Formula & Symmetry & Method & Remark & Result \\
\hline
trigonal C3 Si1 & P3m1, trigonal & GFN1-xTB (tight binding) & - & cell volume V (Z = 1) 33.20 Å³; volume per atom 8.300 Å³ \\
szomolnokite (FeSO$_4$·H$_2$O) & - & r2SCAN+U, at 300 K with vibrations & - & cell volume V 371.9 Å³; number of formula units Z 4 \\
tetragonal N2 V1 Zr1 & P4/mmm, tetragonal & PBE & not the ground state & cell volume V (4 atoms) 43.16 Å³; volume per atom 10.79 Å³ \\
In2Ga2AsP2Sb & P2 & PBEsol & - & cell volume V 203.1 Å³; number of formula units Z 1; volume per atom 25.39 Å³ \\
orthorhombic B1 In1 Ti1 & Cmmm, orthorhombic & r2SCAN & - & cell volume V (Z = 4) 185.4 Å³; volume per atom 15.45 Å³ \\
cubic Au1 Pd2 Tl1 & Pm$\bar{3}$m, cubic & PBEsol & - & cell volume V (16 atoms) 269.4 Å³ \\
TeSe4 & Cc & r2SCAN+rVV10 & - & cell volume V (20 atoms) 646.4 Å³; volume per atom 32.32 Å³ \\
hexagonal Ag1 Al2 Cu1 & P$\bar{6}$m2, hexagonal & PBEsol & - & cell volume V 58.99 Å³; number of atoms in the cell 4; volume per atom 14.75 Å³ \\
hexagonal arsenic pentafluoride & P6$_3$/mmc, hexagonal & r2SCAN+D3(BJ) & doubtful & cell volume V 165.2 Å³; number of formula units Z 2 \\
monoclinic vanadium dichloride & C2/m, monoclinic & LDA & - & cell volume V (6 atoms) 110.7 Å³ \\
cubic N2 Tl1 V1 & Fd$\bar{3}$m, cubic & PET-MAD-S 1.6 (machine-learned potential) & - & cell volume V (32 atoms) 555.0 Å³; volume per atom 17.34 Å³ \\
Fe2SeS3 & P21 & r2SCAN & - & cell volume V 166.4 Å³; number of formula units Z 2 \\
monoclinic Ge1 Mg2 O6 Ti1 & C2/m, monoclinic & PBEsol & - & cell volume V 188.4 Å³; number of formula units Z 2 \\
monoclinic aluminium niobate & P2/c, monoclinic & r2SCAN+D3(BJ)-ATM & - & cell volume V 119.7 Å³; number of formula units Z 2 \\
Lu2Sc3O7 & C2/m & r2SCAN & - & cell volume V 276.5 Å³; number of formula units Z 2 \\
monoclinic K1 O8 S2 Sb1 & P2$_1$/c, monoclinic & r2SCAN & - & cell volume V (Z = 4) 688.8 Å³ \\